Simulation summary

fct iron platinum, isolated Mn solute atom by r²SCAN (remark: it replaces Fe) -> dissolution enthalpy under solute-saturated conditions 0.23 eV, solute relaxation volume 1.5 Å³ per solute atom, impurity moment μ_imp -4.0 μ_B
FeCo3 in Fm-3m, dilute Mo solute by r²SCAN (remark: it replaces Fe) -> dissolution enthalpy under solute-saturated conditions 1.04 eV, solute relaxation volume 3.5 Å³ per solute atom